cubic Pt6AgSb in Fm-3m; r²SCAN; E_above_hull: 32 meV per atom; atomization energy per atom: 5.06 eV atom⁻¹; DOS at EF: 0.64 per eV per atom; Sommerfeld parameter γ from the bare DOS at EF: 12.08 mJ/(mol K²); D_calc: 18.09 g/cm3; formation energy with SOC: -0.093 eV atom⁻¹
orthorhombic Cu8Ge2Si in Immm; r²SCAN; E_above_hull: 63 meV per atom; atomization energy per atom: 3.94 eV atom⁻¹; DOS at EF: 0.21 per eV per atom; Sommerfeld parameter γ from the bare DOS at EF: 5.4 mJ/(mol K²); D_calc: 8.12 g/cm3
Ni2SbTe in Pbcm; r²SCAN; E_above_hull: 43 meV per atom; atomization energy per atom: 3.73 eV atom⁻¹; DOS at EF: 0.51 per eV per atom; Sommerfeld parameter γ from the bare DOS at EF: 4.84 mJ/(mol K²); D_calc: 8.60 g/cm3; formation energy with SOC: -0.190 eV atom⁻¹
tetragonal Ba2Au4Ga3Sb in P-4m2; r²SCAN; E_above_hull: 63 meV per atom; atomization energy per atom: 3.51 eV atom⁻¹; DOS at EF: 0.57 per eV per atom; Sommerfeld parameter γ from the bare DOS at EF: 13.4 mJ/(mol K²); D_calc: 9.69 g/cm3; formation energy with SOC: -0.642 eV atom⁻¹
orthorhombic SrZnGa in Imm2; r²SCAN; E_above_hull: 0.0 meV per atom; atomization energy per atom: 2.46 eV atom⁻¹; DOS at EF: 0.40 per eV per atom; Sommerfeld parameter γ from the bare DOS at EF: 2.85 mJ/(mol K²); D_calc: 5.24 g/cm3
tetragonal Ba2CuAg3Sb4 in P-4m2; r2SCAN+rVV10; E_above_hull: 40 meV per atom; atomization energy per atom: 3.47 eV atom⁻¹; DOS at EF: 0.32 per eV per atom; Sommerfeld parameter γ from the bare DOS at EF: 7.6 mJ/(mol K²); D_calc: 7.33 g/cm3; formation energy with SOC: -0.547 eV atom⁻¹
monoclinic Hf2AlSn in P21/m; r²SCAN; E_above_hull: 109 meV per atom; atomization energy per atom: 5.26 eV atom⁻¹; DOS at EF: 0.44 per eV per atom; Sommerfeld parameter γ from the bare DOS at EF: 4.12 mJ/(mol K²); D_calc: 10.1 g/cm3; formation energy with SOC: -0.366 eV atom⁻¹
monoclinic La2FeAl in Cm; r²SCAN; E_above_hull: 230 meV per atom; atomization energy per atom: 4.05 eV atom⁻¹; DOS at EF: 0.47 per eV per atom; Sommerfeld parameter γ from the bare DOS at EF: 4.44 mJ/(mol K²); D_calc: 5.36 g/cm3